hexagonal Ru(0001) with a 413 MAX phase AlTi₄N₃(0001) overlayer by r2SCAN+rVV10 → interface separation energy 5.75 J/m2, shortest interatomic distance across the interface 2.41 Å, work function difference (film minus the substrate) -0.262 eV
Br₆LiOsTl [No. 163] by r2SCAN+rVV10 → V/N 30 Å³ per atom
L12 InMg₃ [No. 221], (111) surface plane by r2SCAN meta-GGA → WF 3.8 eV
Ba₄MnO₁₂Ta₃ [No. 229] by r2SCAN+U → net magnetization 0.17 T, electron spin polarisation at ε_F -94 %
S₃Sn₄Te [No. 6] by the study of doping limits (r2SCAN+rVV10, against HSE06's band edges) → E_C − E_F at the n-type doping limit 0.361 eV
Al₅Mn₃ [No. 65] by r2SCAN meta-GGA → bulk modulus K 99 GPa
PdRbS₃U [No. 63] by r2SCAN+rVV10 → E_hull 0.0 meV/atom, E_coh 4.86 eV/atom, crystallographic density D_x 6.03 g/cm³, energy of formation including the spin-orbit interaction -1.452 eV/atom
Pd₄Sn₂Sr₃ [No. 12] by r2SCAN meta-GGA → DOS at E_F with SOC 0.54 per eV per atom